Calculated properties

CoCrWO6 in P42nm by r2SCAN+U -> Co RMS displacement per axis at 0 K 0.033 Å, Cr RMS displacement per axis at 0 K 0.035 Å, W RMS displacement per axis at 0 K 0.025 Å, O RMS displacement per axis at 0 K 0.051 Å
SrC2 in C2/m by HSE06 -> calculated band gap Eg 1.07 eV
Y3CBi in Cmmm, (1 1 0) slab by r2SCAN+rVV10 -> work function Φ 3.13 eV
Sr2AlSbO5 in P212121 by r2SCAN -> V/N 14.8 Å^3/atom
B7NP6 in R3m by PBEsol (remark: doubtful) -> effective mass of electrons 0.36 m_e
SrPuO5 in C2/c by r2SCAN -> distance to the convex hull 200 meV atom⁻¹, E_coh 5.14 eV atom⁻¹, ρ_calc 5.68 g/cm³, ΔHf (incl. SOC) -2.495 eV atom⁻¹
Co2Cu5Al in R-3m, -1.5% uniaxial strain along [0001] by MACE-MPA-0 (machine-learned potential) -> strain energy 1.780 meV atom⁻¹, uniaxial normal stress (compression negative) -3.156 GPa
MoZn13 in C2/m by r2SCAN -> calculated band gap Eg 0.00 eV
Rh4CuZn5 in P4/mmm by r2SCAN -> V/N 13.2 Å^3/atom
Ti3Co4In in R-3m by r2SCAN (remark: metallic, and in good metals electrons carry most of the heat) -> bulk modulus divided by modulus of rigidity 1.67, longitudinal sound velocity vL 6.19 km s⁻¹, shear sound velocity 3.57 km s⁻¹, average speed of sound 3.97 km s⁻¹, θD 495 K, minimum lattice contribution to the thermal conductivity 1.3 W/(m K)
Mg2Cu4SiGeS6Se2 in Cm, at a pressure of 15 GPa by HSE06 -> effective mass of electrons 0.39 m_e
a-Si–Zr–O–N (37.3 at.% Si, 2 at.% Zr, 24.9 at.% O and 35.8 at.% N) by r2SCAN+rVV10 (remark: a learned potential made the glass) -> Cahill-Pohl minimum thermal conductivity at room temperature 1.4 W/(m K), high-temperature k_min from the Cahill model 1.9 W/(m K), compressional wave velocity 8.38 km s⁻¹, transverse speed of sound 4.77 km s⁻¹
Pm-3m CoGa(110) on P-1 Mg2V2O7(001) by r2SCAN+rVV10 with HSE06 band edges (remark: this method failed a lab check: a barrier's change between two metals on one substrate) -> φBn 0.49 eV, φBp 3.73 eV
LiBaAgVSe4 in I-4 by PBEsol -> formation energy from the elements -0.94 eV atom⁻¹
HfZr5N3 in Cmmm, (0 1 0) slab, top layer Zr, then Zr2N2 and Hf by r2SCAN -> work function Φ 3.33 eV
Gd4CoCd in F-43m, 155Gd Mössbauer spectrum by r2SCAN -> average Mössbauer isomer shift (IS) referenced to a source in a matrix of SmPd3 0.09 mm/s
YScGe2O7 in C2, mobile electrons by r2SCAN with spin–orbit coupling -> S at carrier concentration 1e+18 cm⁻³ and T = 300 K -402 μV K⁻¹, S at carrier concentration 1e+19 cm⁻³ and T = 300 K -211 μV K⁻¹, S at carrier concentration 1e+20 cm⁻³ and T = 300 K -68 μV K⁻¹
AgAuCl4 in C2/c by r2SCAN+rVV10 (remark: without LO-TO splitting) -> ω_max(Γ) 349 cm^-1
Y6P3Se2S in C2/m by r2SCAN -> average Bader charge of Y 1.79 e, average Bader charge of P -2.05 e, average Bader charge of Se -1.51 e, average Bader charge of S -1.58 e
a-Si–Sr–B–Mg–O–N (20 at.% Si, 10.9 at.% Sr, 9.6 at.% B, 3 at.% Mg, 32.8 at.% O and 23.7 at.% N) by r2SCAN with HSE06's shift (remark: a learned potential made the glass) -> calculated Tauc gap 4.910 eV, refractive index at 633 nm 1.753
Cs2GeP2 in Ibam by r2SCAN+rVV10 -> elastic constant C11 32.2 GPa, elastic constant C12 13.3 GPa, elastic constant C13 9.2 GPa, elastic constant C22 40.8 GPa, elastic constant C23 6.0 GPa, elastic constant C33 83.3 GPa
Al in place of Si at the interface of PtSi(110) on Si(111), 0.65×10¹⁴ per cm² by r2SCAN (remark: an idealized interface; this method failed its lab check) -> interface segregation energy E_seg with respect to bulk Si -1.92 eV, ΔE_seg (PtSi bulk → interface) 0.04 eV, change in n-type Schottky barrier height (doped − undoped) 0.03 eV
CaFeV(P2O7)2 in P1 by r2SCAN+U (remark: Some of its fitted couplings may be false, so none of these values can be relied on) -> Curie temperature 5.4 K, mean-field estimate of the ordering temperature 13 K, paramagnetic Curie–Weiss temperature -10 K
SrH4P2O6 in P-1, (0 0 1) slab by r2SCAN+rVV10 -> surface energy γ 0.27 J/m2
Li2SnF6 in P-31m by PBEsol -> lowest optical phonon frequency at Γ (imaginary shown as negative) 166.0 cm^-1, relative permittivity εr (electronic contribution, averaged over directions) 2.289, n_avg (long-wavelength limit, mean over directions) 1.513, refractive index difference ne − no 0.004
amorphous HfAl2O5, electrons trapped by the film itself, mean over sites by r2SCAN (remark: the same calculation in HSE06 failed its lab check; a learned potential made the glass) -> acceptor ionization energy (0/-) 4.34 eV, double acceptor level (-/2-) above Ev 4.42 eV, transition level (0/2-) above Ev 4.38 eV
Ga2Al4O9 in P-3c1 by r2SCAN -> r2SCAN electronic dielectric constant 3.35
MnRhPdZn in F-43m by r2SCAN -> calculated band gap Eg 0.00 eV
ScAu4Zn3 in P4/mmm by r2SCAN -> V/N 16.6 Å^3/atom
NbVNi4 in C2/m by r2SCAN -> ρλ along the worst axis 20.4 ×10⁻¹⁶ Ω m²
CrP2S7 in C2, T = 300 K by r2SCAN+rVV10 -> median mean free path of heat-carrying phonons 7.3 nm, median group velocity vg of the heat carriers 2.1 km s⁻¹, median τ of heat-carrying phonons 2.7 ps
Ba2LaSbO6 in C2/m, hole transport by r2SCAN with spin–orbit coupling (remark: The holes are so heavy that they may hop rather than move in bands, which the calculation assumes) -> S at carrier concentration 1e+18 cm⁻³ and T = 900 K 885 μV K⁻¹, S at carrier concentration 1e+19 cm⁻³ and T = 900 K 687 μV K⁻¹, S at carrier concentration 1e+20 cm⁻³ and T = 900 K 489 μV K⁻¹, S at carrier concentration 1e+21 cm⁻³ and T = 900 K 291 μV K⁻¹